[DFT (PBEsol)] wurtzite ZnS (P63mc): unit cell volume = 76.98 Å³, number of atoms in the cell = 4, volume per atom = 19.24 Å³
[AM05] GaBNP (P3m1): unit cell volume (Z = 1) = 46.77 Å³
[MACE-MPA-0 (machine-learned potential)] β-AgMgSb: unit cell volume = 136.5 Å³, number of formula units Z = 2
[DFT (r2SCAN)] KUS2 (R-3m): unit cell volume (hexagonal axes) = 326.4 Å³, number of atoms in the cell = 12
[r2SCAN+rVV10] Li3BiO(OH)4·2H2O (P-1): unit cell volume = 305.1 Å³, number of atoms in the cell = 38, volume per atom = 8.030 Å³
[DFT (r2SCAN)] Sc4P3Te (P63/mmc): unit cell volume (16 atoms) = 324.2 Å³
[r2SCAN+SOC] RuGe2 (I4/mcm): unit cell volume = 186.1 Å³, number of formula units Z = 4
[DFT (r2SCAN)] K3Ni2O4(O2) (P1): unit cell volume (22 atoms) = 399.3 Å³, volume per atom = 18.15 Å³
[DFT (r2SCAN)] Cs2SrZn3F12 (R-3m): unit cell volume (hexagonal axes, Z = 3) = 872.1 Å³, volume per atom = 16.15 Å³
[DFT (r2SCAN)] SrRuSnF (P4/nmm): unit cell volume (Z = 2) = 167.3 Å³
[DFT (r2SCAN)] Ca5Ta4O15 (P-3c1): unit cell volume = 596.2 Å³, number of atoms in the cell = 48
[PET-OMat-S+D3(BJ) (machine-learned potential)] WMo3S8 (Cmcm): unit cell volume = 841.7 Å³, number of formula units Z = 4